First-principles data

Compound; Symmetry; Method; Result
hafnium nickel palladium arsenide (Hf₃Ni₂Pd₂As₄); Pm; r2SCAN; 46 component of the elastic stiffness tensor in Voigt notation 2.8 GPa
RbNaHgF6; P312; r2SCAN; "11 component of the elastic stiffness tensor in Voigt notation 34.3 GPa; 12 component of the elastic stiffness tensor in Voigt notation 21.0 GPa; 13 component of the elastic stiffness tensor in Voigt notation 16.7 GPa; 33 component of the elastic stiffness tensor in Voigt notation 24.1 GPa; 44 component of the elastic stiffness tensor in Voigt notation 12.0 GPa; 15 component of the elastic stiffness tensor in Voigt notation -4.0 GPa"
scandium cobalt tin boride (Sc₂Co₅SnB₂); P4/mbm; r2SCAN; "11 component of the elastic stiffness tensor in Voigt notation 301 GPa; 12 component of the elastic stiffness tensor in Voigt notation 95.5 GPa; 13 component of the elastic stiffness tensor in Voigt notation 121 GPa; 33 component of the elastic stiffness tensor in Voigt notation 327 GPa; 44 component of the elastic stiffness tensor in Voigt notation 121 GPa; 66 component of the elastic stiffness tensor in Voigt notation 101 GPa"
SrTi(AsO4)2; C2/m; r2SCAN; 46 component of the elastic stiffness tensor in Voigt notation -15.5 GPa
Ti2CrCoIr2Ga2; P-4m2; r2SCAN; "11 component of the elastic stiffness tensor in Voigt notation 346 GPa; 12 component of the elastic stiffness tensor in Voigt notation 78.6 GPa; 13 component of the elastic stiffness tensor in Voigt notation 157 GPa; 33 component of the elastic stiffness tensor in Voigt notation 261 GPa; 44 component of the elastic stiffness tensor in Voigt notation 136 GPa; 66 component of the elastic stiffness tensor in Voigt notation 63.8 GPa"
thorium sulfide (Th₂S₅); Pbcn; r2SCAN; "44 component of the elastic stiffness tensor in Voigt notation 43.2 GPa; 55 component of the elastic stiffness tensor in Voigt notation 71.1 GPa; 66 component of the elastic stiffness tensor in Voigt notation 43.7 GPa"
Ag₂GeTeO₆; R3; r2SCAN; 15 component of the elastic stiffness tensor in Voigt notation 0.7 GPa
Y-Pt-In compound YPtIn; P6̄2m; r2SCAN; "11 component of the elastic stiffness tensor in Voigt notation 157 GPa; 12 component of the elastic stiffness tensor in Voigt notation 89.8 GPa; 13 component of the elastic stiffness tensor in Voigt notation 97.4 GPa; 33 component of the elastic stiffness tensor in Voigt notation 117 GPa; 44 component of the elastic stiffness tensor in Voigt notation 50.1 GPa"